[r2SCAN+rVV10] C24H26O6S2 (No. 2): average electron effective mass = 5.70 mₑ